Calculated properties

According to r2SCAN, Li3HoEr2Se6 (space group C2/m) has an electron DOS effective mass of 1.2 mₑ, a N_C (300 K) of 3.1e+19 cm^-3, a spacing of the two lowest CBs of 0.57 eV, an effective hole mass of 0.78 mₑ, a density of states effective mass of holes of 2.2 mₑ and an effective DOS N_v (T = 300 K) of 8.3e+19 cm^-3.
According to r2SCAN+rVV10, NaI·2H2O (space group P-1) has an ω_max of 3657 cm⁻¹, a highest zone-center longitudinal optical phonon frequency of 3657 cm⁻¹, a ⟨ω_ph⟩ of 930 cm⁻¹, a Debye temperature θ_D from the average phonon frequency of 1783 K, a largest gap in the vibrational density of states (VDOS) of 1876 cm⁻¹ and a vibrational zero-point energy of 172.9 meV/atom.
According to r2SCAN with HSE06 band edges, a Ni dopant on a Ga site (Ni_Ga) in Ga4TiO8 (space group C2/m) (4i Wyckoff site with reduced coordinates (0.24, 0, 0.64)) (remark: further charges may be stable) has a 300 K emission peak width (FWHM) for capture of a CBM electron by the 0 charge state of 0.68 eV.
According to SOGGA11, Sr2RuGa (space group R3m) has a near-Fermi-level density of states (DOS, window half-width ≈ 0.4 eV) of 0.692 states/eV per atom.
At the r2SCAN+rVV10 level, the (31-1) surface of Pb2Ti3O8 (space group C2/m) (ending in O over O and Ti, from the bulk band edges) shows a surface ionization potential (IP) of 5.73 eV.
According to r2SCAN, Ca2MgSe3 (space group Immm) has a m_e* along a of 0.38 mₑ, a m_e* along c of 0.41 mₑ and an electron m* (∥ b) of 0.54 mₑ.
According to r2SCAN with HSE06 band edges, PdAs2 on BP(001) (remark: this method failed its lab check) has a Schottky barrier to the conduction band of 0.70 eV and a Schottky barrier to the valence band of 1.25 eV.
According to r2SCAN, Cr3PtN(101) surface (space group P-4m2) (terminated by a half-occupied layer of Cr over CrPtN) has a work function Φ of 3.64 eV.
At the PBEsol level, HfHgGa2 (space group P4/mmm) (remark: without LO-TO splitting) shows an ω_max(Γ) of 189 cm⁻¹.
According to RPA@r2SCAN, V2WIn (space group P4/mmm) (remark: doubtful: it includes the strain energy of another functional's geometry) has a formation energy from the elements of 0.03 eV atom⁻¹.
According to HSE06, YTeF (space group P63/mmc) (+3.6% uniaxial strain along [11-20]) has a theoretical minimum direct band gap of 1.762 eV, an energy difference ΔE with respect to the unstrained lattice of 6.231 meV/atom and a uniaxial tensile stress (negative in compression) of 2.256 GPa.
At the r2SCAN+rVV10 level, Tl3CrU3S8 (space group R-3m) shows an average volume per atom of 26.8 Å³ per atom.
At the r2SCAN level, Y3Co2Ge4 (space group C2/m) shows a zz component of the Co electric-field-gradient tensor in its principal axis system of 3.94 ×10²¹ V/m², an EFG asymmetry (Co) of 0.88, an abs(C_Q) for Co of 40.0 MHz and a Co NQR frequency ν_NQR (highest line) of 7.86 MHz.
At the r2SCAN with HSE06's shift level, amorphous B2O3-SiO2 (molar ratio 39.9:60.1) (remark: a learned potential made the glass) shows a theoretical Tauc bandgap E_g of 8.167 eV and a real part of the refractive index at 633 nm of 1.456.
At the r2SCAN level, Zr2CuAl5 (space group Pbam) shows an unscreened Drude plasma energy of 4.77 eV, a smallest eigenvalue of the unscreened plasma frequency tensor of 4.70 eV, a lowest plasmon frequency of 16.53 eV, an absorptance averaged over the solar spectrum in the opaque limit of 46 %, a visible light transmission (VLT) through a 10 nm film of 21 % and a width of the photon-energy range with hyperbolic dispersion of 0.00 eV.
At the HSE06 + spin-orbit coupling level, valence-band holes in clinopyroxene zinc metasilicate (space group C2/c) shows a thermopower at 300 K for a doping level of 1e+18 cm⁻³ of 702 μV K⁻¹, a thermopower at 300 K for a doping level of 1e+19 cm⁻³ of 505 μV K⁻¹, a thermopower at 300 K for a doping level of 1e+20 cm⁻³ of 314 μV K⁻¹ and a thermopower at 300 K for a doping level of 1e+21 cm⁻³ of 155 μV K⁻¹.
According to r2SCAN, Sr2Ag2Zn15 (space group R-3m) has an interband imaginary permittivity ε″ at 3 eV of 11 and an interband imaginary permittivity ε″ at 5 eV of 3.9.
At the r2SCAN level, Be3AlN3 (space group P6_3/mmc) shows an average volume per atom of 7.2 Å³ per atom.
According to HSE06, a Sr dopant on an Ag site (Sr_Ag) in Ag2GaBO4 (space group I-4) (position 2a, x/a = 0, y/b = 0, z/c = 0) (remark: further charges may be stable) has a charge-state transition level (+1/0) under the CBM of 0.04 eV.
According to r2SCAN, HfPt2Zn (space group Fm-3m) has a Hf 5d partial density of states at the Fermi level per eV per Hf atom of 0.62, a Pt 5d partial density of states at the Fermi level per eV per Pt atom of 0.29 and a Zn 3d partial density of states at the Fermi level per eV per Zn atom of 0.007.
According to r2SCAN+U, K2LaPuO4 (space group P2/m) has an average volume per atom of 18.0 Å³ per atom.
According to r2SCAN+rVV10, a tetragonal Mo2B (101)/cubic ZnS (110) stack has a minimum interfacial distance of 2.12 angstrom and an interfacial dipole of -0.617 eV.
According to r2SCAN, ScAgSn2 (space group P4/mmm) (remark: metallic, and in good metals electrons carry most of the heat) has a B/G ratio of 3.79, a longitudinal sound velocity of 3.70 km/s, a transverse wave speed c_T of 1.63 km/s, an average sound speed v_avg of 1.84 km/s, a Debye temp. of 197 K and a κ_min of 0.50 W/mK.
At the r2SCAN level, Co6GeB2 (space group Immm) shows a worst-axis ρ_0λ of 16.1 ×10⁻¹⁶ Ω m² and a transport spin polarisation of 67 %.
According to HSE06+BSE, rubidium tellurite (space group P321) (+0.75% biaxial strain parallel to (0001)) has a binding energy E_bind of the lowest momentum-direct exciton of 1.838 eV, an E_opt (first bright exciton) of 3.403 eV and a n(589 nm) with excitonic effects of 1.822.
According to PET-OMat-S (machine-learned potential), Ba2LaTaO6 (space group R-3) (-3% biaxial strain parallel to (0001), zero out-of-plane strain) has an energy difference ΔE with respect to the unstrained lattice of 29.74 meV/atom and a mean in-plane normal stress in the tension-positive convention of -10.28 GPa.
According to r2SCAN+rVV10 shifted to the HSE06 gap, Ti2At3Cl3 (space group P-62m) has an ordinary index n_o at 589 nm (E ⊥ c) of 2.34 and a n_c(589 nm) of 2.56.
At the r2SCAN+U level, a neutral vacant O site (Va_O) in orthorhombic perovskite CaCoO3 (O-rich chemical potential, lattice site 4c, frac. coords. [0.48, 0.25, 0.58]) shows an unrelaxed formation energy E_f of 1.47 eV and a ΔM_tot of 0.6 μB.
According to r2SCAN, Ga7PAs6 (space group R3m) has an average volume per atom of 22.4 Å³ per atom.
At the r2SCAN+D3(BJ) level, tetragonal scheelite bismuth vanadate (space group I4_1/a) ([001] axis strained uniaxially by -1%) shows a lowest Γ-point phonon frequency excluding acoustic modes (imaginary reported as negative) of 66.67 cm⁻¹, a relative permittivity ε_r (electronic contribution, averaged over directions) of 6.542, a long-wavelength refractive index n_∞ averaged over polarisation directions of 2.558 and an extraordinary minus ordinary refractive index of -0.200. In experiments on unstrained BiVO4 (phase not stated), the refractive index is 2.45 (single crystal, at 670 nm, mean refractive index).
According to r2SCAN, CaTa4O8 (space group Cm) has a C46 of -14.5 GPa.
At the r2SCAN level, PrZn3As3 (space group P6_3/mmc) (remark: 4f levels left out) shows a theoretical E_g (direct) of 0.75 eV.